{"compound": "La2MgPd4Sn3", "space_group": "P-4m2, #115", "method": "r²SCAN", "mean Bader charge on lanthanum atoms [e]": 1.58, "mean Bader charge on magnesium atoms [e]": 1.49, "mean Bader charge on palladium atoms [e]": -1.16, "mean Bader charge on tin atoms [e]": -0.01}
{"compound": "CuPtSbSe3", "space_group": "P212121, #19", "method": "r²SCAN", "mean Bader charge on copper atoms [e]": 0.43, "mean Bader charge on platinum atoms [e]": -0.06, "mean Bader charge on antimony atoms [e]": 0.94, "mean Bader charge on selenium atoms [e]": -0.43}
{"compound": "Ba3Sr2As3", "space_group": "P63/mcm, #193", "method": "r2SCAN+rVV10", "mean Bader charge on barium atoms [e]": 1.12, "mean Bader charge on strontium atoms [e]": 1.37, "mean Bader charge on arsenic atoms [e]": -1.93}
{"compound": "AgHfTeO6", "space_group": "C2/c", "method": "r²SCAN", "mean Bader charge on silver atoms [e]": 1.13, "mean Bader charge on hafnium atoms [e]": 2.72, "mean Bader charge on tellurium atoms [e]": 3.42, "mean Bader charge on oxygen atoms [e]": -1.21}
{"compound": "KTaTeO6", "space_group": "P-31c, #163", "method": "r²SCAN", "mean Bader charge on potassium atoms [e]": 0.90, "mean Bader charge on tantalum atoms [e]": 3.01, "mean Bader charge on tellurium atoms [e]": 3.43, "mean Bader charge on oxygen atoms [e]": -1.22}
{"compound": "BaPdScSe3", "space_group": "P21/m, #11", "method": "r2SCAN+rVV10", "mean Bader charge on barium atoms [e]": 1.42, "mean Bader charge on palladium atoms [e]": -0.04, "mean Bader charge on scandium atoms [e]": 1.79, "mean Bader charge on selenium atoms [e]": -1.06}
{"compound": "ZrIrCu", "space_group": "Cmcm, #63", "method": "r²SCAN", "mean Bader charge on zirconium atoms [e]": 1.72, "mean Bader charge on iridium atoms [e]": -1.64, "mean Bader charge on copper atoms [e]": -0.09}
{"compound": "ScRh6P4", "space_group": "P-6", "method": "r²SCAN", "mean Bader charge on scandium atoms [e]": 1.70, "mean Bader charge on rhodium atoms [e]": -0.18, "mean Bader charge on phosphorus atoms [e]": -0.16}
{"compound": "ScPdPtIn", "space_group": "F-43m, #216", "method": "r²SCAN", "mean Bader charge on scandium atoms [e]": 1.67, "mean Bader charge on palladium atoms [e]": -0.78, "mean Bader charge on platinum atoms [e]": -1.44, "mean Bader charge on indium atoms [e]": 0.55}
{"compound": "SrAu8Bi3", "space_group": "P3m1, #156", "method": "r²SCAN", "mean Bader charge on strontium atoms [e]": 1.46, "mean Bader charge on gold atoms [e]": -0.34, "mean Bader charge on bismuth atoms [e]": 0.42}
{"compound": "Y5Ag4In", "space_group": "P4/mmm, #123", "method": "r²SCAN", "mean Bader charge on yttrium atoms [e]": 1.57, "mean Bader charge on silver atoms [e]": -1.59, "mean Bader charge on indium atoms [e]": -1.47}
{"compound": "ZrAu4Zn3", "space_group": "R-3m, #166", "method": "r²SCAN", "mean Bader charge on zirconium atoms [e]": 1.82, "mean Bader charge on gold atoms [e]": -0.86, "mean Bader charge on zinc atoms [e]": 0.53}
{"compound": "Ba4GeI4", "space_group": "C2/m, #12", "method": "r2SCAN+rVV10", "mean Bader charge on barium atoms [e]": 1.34, "mean Bader charge on germanium atoms [e]": -2.16, "mean Bader charge on iodine atoms [e]": -0.80}
{"compound": "YScSe3", "space_group": "Cmcm", "method": "r²SCAN", "mean Bader charge on yttrium atoms [e]": 1.97, "mean Bader charge on scandium atoms [e]": 1.81, "mean Bader charge on selenium atoms [e]": -1.26}
{"compound": "Na4LiCe3Se8", "space_group": "R-3m, #166", "method": "r2SCAN+rVV10", "mean Bader charge on sodium atoms [e]": 0.86, "mean Bader charge on lithium atoms [e]": 0.91, "mean Bader charge on cerium atoms [e]": 1.85, "mean Bader charge on selenium atoms [e]": -1.24}
{"compound": "HfZr3V8", "space_group": "R3m", "method": "r²SCAN", "mean Bader charge on hafnium atoms [e]": 0.91, "mean Bader charge on zirconium atoms [e]": 1.00, "mean Bader charge on vanadium atoms [e]": -0.49}
{"compound": "NiAgZn2", "space_group": "R-3m, #166", "method": "r²SCAN", "mean Bader charge on nickel atoms [e]": -0.19, "mean Bader charge on silver atoms [e]": -0.18, "mean Bader charge on zinc atoms [e]": 0.18}
{"compound": "Ga4Sn", "space_group": "C2/m, #12", "method": "r²SCAN", "mean Bader charge on gallium atoms [e]": -0.06, "mean Bader charge on tin atoms [e]": 0.25}
{"compound": "Ba3Cr2PuO9", "space_group": "P-3m1, #164", "method": "r2SCAN+U", "mean Bader charge on barium atoms [e]": 1.58, "mean Bader charge on chromium atoms [e]": 1.89, "mean Bader charge on plutonium atoms [e]": 2.57, "mean Bader charge on oxygen atoms [e]": -1.23}
{"compound": "C12H19CuN5O2S", "space_group": "P-1", "method": "r2SCAN+rVV10", "mean Bader charge on copper atoms [e]": 1.03, "mean Bader charge on carbon atoms [e]": 0.31, "mean Bader charge on oxygen atoms [e]": -0.69, "mean Bader charge on nitrogen atoms [e]": -1.02, "mean Bader charge on hydrogen atoms [e]": 0.09, "mean Bader charge on sulfur atoms [e]": 0.12}
{"compound": "manganese hexafluorozirconate (MnZrF6)", "space_group": "R-3, #148", "method": "r2SCAN+U", "mean Bader charge on manganese atoms [e]": 1.70, "mean Bader charge on zirconium atoms [e]": 2.90, "mean Bader charge on fluorine atoms [e]": -0.77}
{"compound": "V2MoFe", "space_group": "P4/mmm, #123", "method": "r²SCAN", "mean Bader charge on vanadium atoms [e]": 0.72, "mean Bader charge on molybdenum atoms [e]": -0.71, "mean Bader charge on iron atoms [e]": -0.73}
{"compound": "La4InBiN", "space_group": "Cmcm, #63", "method": "r2SCAN+rVV10", "mean Bader charge on lanthanum atoms [e]": 1.36, "mean Bader charge on indium atoms [e]": -1.91, "mean Bader charge on bismuth atoms [e]": -1.75, "mean Bader charge on nitrogen atoms [e]": -1.78}
{"compound": "LaAgZn3", "space_group": "Cmcm, #63", "method": "r²SCAN", "mean Bader charge on lanthanum atoms [e]": 1.53, "mean Bader charge on silver atoms [e]": -0.70, "mean Bader charge on zinc atoms [e]": -0.28}
{"compound": "In2GeI8", "space_group": "C2/m, #12", "method": "r2SCAN+rVV10", "mean Bader charge on indium atoms [e]": 1.14, "mean Bader charge on germanium atoms [e]": 0.76, "mean Bader charge on iodine atoms [e]": -0.38}
{"compound": "Gd4ZrO4Se4", "space_group": "C2/m", "method": "r²SCAN", "mean Bader charge on gadolinium atoms [e]": 2.05, "mean Bader charge on zirconium atoms [e]": 2.26, "mean Bader charge on oxygen atoms [e]": -1.36, "mean Bader charge on selenium atoms [e]": -1.25}
{"compound": "YCoSi", "space_group": "Pnma, #62", "method": "r²SCAN", "mean Bader charge on yttrium atoms [e]": 1.59, "mean Bader charge on cobalt atoms [e]": -0.69, "mean Bader charge on silicon atoms [e]": -0.90}
{"compound": "Nb5Rh4Cu", "space_group": "P4/mmm, #123", "method": "r²SCAN", "mean Bader charge on niobium atoms [e]": 0.97, "mean Bader charge on rhodium atoms [e]": -1.03, "mean Bader charge on copper atoms [e]": -0.73}
{"compound": "BaBi(BF4)F6", "space_group": "Pnma, #62", "method": "r²SCAN", "mean Bader charge on barium atoms [e]": 1.82, "mean Bader charge on bismuth atoms [e]": 3.05, "mean Bader charge on boron atoms [e]": 2.53, "mean Bader charge on fluorine atoms [e]": -0.74}
{"compound": "InBi", "space_group": "Immm", "method": "r2SCAN+rVV10", "mean Bader charge on indium atoms [e]": 0.25, "mean Bader charge on bismuth atoms [e]": -0.25}
{"compound": "LaRu2GaC", "space_group": "Cmcm, #63", "method": "r²SCAN", "mean Bader charge on lanthanum atoms [e]": 1.65, "mean Bader charge on ruthenium atoms [e]": -0.32, "mean Bader charge on gallium atoms [e]": 0.02, "mean Bader charge on carbon atoms [e]": -1.03}
{"compound": "Sr2ThHfP4", "space_group": "P2/m, #10", "method": "r2SCAN+rVV10", "mean Bader charge on strontium atoms [e]": 1.42, "mean Bader charge on thorium atoms [e]": 2.07, "mean Bader charge on hafnium atoms [e]": 1.99, "mean Bader charge on phosphorus atoms [e]": -1.72}